First-principles data

Crystal & Symmetry & System & Method & Remark & Effective mass of electrons [mₑ] \\
\hline
NaLuAs$_2$O$_7$ & C2 & - & DFT (r2SCAN) & - & 0.49 \\
BiMgZnInO$_6$ & R3 & - & HSE06 with spin-orbit coupling where it matters, over all directions & - & 0.28 \\
YAgGe$_2$S$_6$ & C2/c & - & DFT (r2SCAN) & - & 1.10 \\
Cs$_2$CaTa$_2$O$_7$ & I4/mmm & - & DFT (r2SCAN) & - & 0.48 \\
BiSc3In2N6 & P3m1 & - & SOGGA & - & 0.43 \\
Rb$_2$SrCaCl$_6$ & P2$_1$/c & - & r2SCAN+rVV10 & - & 0.43 \\
metascolecite (CaAl$_2$Si$_3$O$_{10}$·2H$_2$O) & - & - & DFT (r2SCAN) & - & 0.53 \\
CsSiTe3 & P-1 & - & DFT (r2SCAN) & doubtful & 0.53 \\
ordered Sn$_{0.5}$Ge$_{0.5}$S & P2$_1$/c & (2+2) SL & rev-vdW-DF2 & - & 0.28 \\
Ge$_4$F$_4$I$_3$Br & Cm & - & rVV10 & - & 0.51 \\
Sr$_2$PbS$_3$ & P$\bar{3}$m1 & - & hybrid DFT (HSE06) & - & 0.33 \\
Mg$_2$HgZnS$_4$ & I$\bar{4}$2m & - & vdW-DF-cx & - & 0.19 \\
KTlSe$_3$ & Cmc2$_1$ & - & r2SCAN+SOC & - & 0.26 \\
InWO$_4$Cl & C2/m & - & DFT (r2SCAN) & - & 2.80 \\
monoclinic Cs3UF6 & C2/m, no. 12 & - & r2SCAN+U & - & 0.50 \\
Sr$_2$ZnAsSb & P2$_1$/m & - & HLE17 & doubtful & 0.57 \\
C$_2$H$_3$KS$_3$ & P2$_1$/c & - & r2SCAN+rVV10 & - & 3.40 \\
Na$_4$ZnP$_6$O$_{18}$·6H$_2$O & P$\bar{1}$ & - & DFT (r2SCAN) & - & 0.53 \\
Rb$_2$TcIBr$_5$ & I4mm & - & r2SCAN+rVV10 & - & 2.10 \\
Cs$_2$CdP$_2$O$_7$ & Pnma & - & DFT (r2SCAN) & - & 0.54 \\
ReAlSn & I4mm & - & DFT (PBEsol) & doubtful: the gap is so narrow that the bands may be inverted & 0.39 \\
LiCuTe & F$\bar{4}$3m & - & DFT (r2SCAN) & - & 0.17 \\
CuInHfTe$_2$Se & Cmcm & - & r2SCAN+rVV10 & - & 0.28 \\
MnSbO2(PO4) & Pbcn & - & r2SCAN+U & - & 0.50 \\
KInCr$_2$O$_8$ & R$\bar{3}$ & - & DFT (r2SCAN) & - & 3.00 \\
AgScP$_2$O$_7$ & P2$_1$/c & - & DFT (r2SCAN) & - & 0.65 \\
In$_2$S$_2$Se & Immm & - & DFT (PBEsol) & doubtful & 0.72 \\
MgTiN$_2$ & R$\bar{3}$m & - & hybrid DFT (HSE06) & - & 0.43 \\
α-GeSe & Pnma & +1.5% uniaxial strain along [010], other dimensions held & DFT-LDA & doubtful & 0.22 \\
CsAuHgTe$_2$ & Cmme & - & DFT (PBEsol) & - & 0.38 \\
Cs$_3$Pm(PO$_4$)$_2$ & P$\bar{3}$m1 & - & DFT (r2SCAN) & - & 0.71 \\
Sr$_2$Sn(Se$_4$)(OH)$_6$·6H$_2$O & P$\bar{1}$ & - & r2SCAN+rVV10 & - & 0.50 \\